Simulation summary

Task: estimate the r²SCAN result for Y8NiSe3S4 (space group R-3m).
Answer: ratio of absorption cross-section to particle volume for a small sphere suspended in water at wavelengths of 400 to 700 nm 28 μm²/μm³ and ratio of absorption cross-section to particle volume for a small sphere suspended in water at wavelengths of 700 to 1350 nm 12 μm²/μm³